DFT results

1. BiTh<sub>2</sub>ON (Cmme): r²SCAN+rVV10 volume of the conventional unit cell 430.4 Å³, number of atoms in the cell 20
2. ordered Cd<sub>0.75</sub>Hg<sub>0.25</sub>S<sub>0.5</sub>Se<sub>0.5</sub> (Pm): Stillinger-Weber (force field) volume of the conventional unit cell (8 atoms) 210.4 Å³
3. bcc Co: WC volume of the conventional unit cell 21.29 Å³, number of atoms in the cell 2, volume per atom 10.64 Å³
4. Al<sub>5</sub>PNAsSb<sub>2</sub> (Cm): DFT-PBEsol volume of the conventional unit cell 424.5 Å³, number of formula units Z 2, volume per atom 21.23 Å³